Computed values

| Crystal | Symmetry | Method | Result |
|---|---|---|---|
| intermetallic MoPd$_{5}$ | Cmmm | r2SCAN+SOC | conventional cell volume 178.8 Å³; number of atoms in the cell 12 |
| CuHSe | P$\bar{1}$ | rVV10 | conventional cell volume (Z = 2) 105.7 Å³ |